Simulation summary

Task: estimate the r²SCAN+U result for Fe2O(PO4) (space group C2/c, monoclinic).
Answer: normalized volume derivative of the magnetic moment, (V/M)(dM/dV) 0.06 and bulk modulus 163 GPa

Q: What does r²SCAN+rVV10 give for ordered RbI0.2Cl0.8 (space group C2/m, monoclinic)?
A: The electron effective mass mn* (density of states) is 0.41 mₑ, the CB effective density of states at 300 K is 6.6e+18 cm^-3, the energy difference between the first and second conduction bands is 1.44 eV, the hole effective mass is 2.3 mₑ, the valence-band density-of-states effective mass is 5.6 mₑ and the hole effective density of states (Nv) at 300 K is 3.3e+20 cm^-3.

Task: estimate the LDA result for CaSn2Se3 (space group Immm) (remark: doubtful: it includes the strain energy of another functional's geometry).
Answer: heat of formation -0.95 eV/atom

Task: estimate the r2SCAN result for Ca2Zn5Si3 (space group P4mm, tetragonal) (remark: metallic, and in good metals electrons carry most of the heat).
Answer: B/G 1.48, longitudinal speed of sound 5.60 km s⁻¹, transverse sound velocity 3.34 km s⁻¹, average acoustic velocity 3.69 km s⁻¹, Debye temperature 421 K and amorphous limit of the lattice thermal conductivity 1.0 W/(m K)

Q: What does r²SCAN+rVV10 with HSE06 band edges give for F-43m BeSe(110) on P63/mmc InSe(0001)?
A: The hole barrier from BeSe into InSe is -0.57 eV and the electron barrier from InSe into BeSe is 1.64 eV.

Q: What does r2SCAN give for Ta9Nb2 (space group C2/m, monoclinic)?
A: The DOS at the Fermi level is 1.26 per eV per atom.

Task: estimate the r2SCAN result for NbFe2Ni (space group P4/mmm, tetragonal).
Answer: 4d-projected local density of states at the Fermi level per eV per niobium atom 0.26, 3d-projected local density of states at the Fermi level per eV per iron atom 0.58 and 3d-projected local density of states at the Fermi level per eV per nickel atom 0.29

Q: What does r²SCAN + SOC give for conduction electrons in Sm2O2(CN2) (space group P-3m1, trigonal)?
A: The maximum power factor divided by relaxation time at 300 K is 15 ×10¹⁰ W/(m K² s), the maximum power factor divided by relaxation time at 600 K is 33 ×10¹⁰ W/(m K² s) and the maximum power factor divided by relaxation time at 900 K is 47 ×10¹⁰ W/(m K² s).

Q: What does r2SCAN give for La3Pd2Au4 (space group C2/m, monoclinic)?
A: The elastic stiffness C44 is 19.8 GPa, the elastic stiffness C55 is 29.2 GPa, the elastic stiffness C66 is 16.5 GPa, the elastic stiffness C15 is -19.2 GPa, the elastic stiffness C25 is -26.2 GPa and the elastic stiffness C35 is -9.7 GPa.

Task: estimate the r²SCAN+U result for CoSn(BO3)2 (space group R-3).
Answer: crystallographic density Dx 5.08 g cm⁻³ and E_compound − E_competing phases -5 meV/atom

Q: What does r2SCAN give for BaMg4Au (space group Pmma, orthorhombic)?
A: The optical absorption per unit volume of a small spherical particle in water between 400 and 700 nm is 21 μm²/μm³ and the optical absorption per unit volume of a small spherical particle in water between 700 and 1350 nm is 4.9 μm²/μm³.

Task: estimate the r2SCAN result for Ba3In5 (space group Cmcm).
Answer: heat of formation -0.63 eV/atom

Q: What does r2SCAN give for Ba2Sn3O8 (space group C2/m, monoclinic) (temp. 300 K)?
A: The κ_lat (a axis) is 5.2 W/(m K), the b-axis lattice thermal conductivity is 6.5 W/(m K) and the κ_lat (c axis) is 8.0 W/(m K).

Task: estimate the r2SCAN result for Ca2ZnBiN (space group P4/mmm).
Answer: single-axis rms displacement u_rms (Ca, 0 K) 0.050 Å, single-axis rms displacement u_rms (Zn, 0 K) 0.053 Å, single-axis rms displacement u_rms (Bi, 0 K) 0.034 Å and single-axis rms displacement u_rms (N, 0 K) 0.062 Å

Task: estimate the r2SCAN result for Na2YOsO6 (space group P21/c, monoclinic).
Answer: unsigned on-site spin magnetic moment (Os, w/ SOC) 0.26 μB

Q: What does PBEsol+DMFT give for C38-type MnAlGe?
A: The max. long-lived d moment (PM state) is 1.789 μB and the highest instantaneous on-site magnetic moment of the d electrons is 2.483 μB.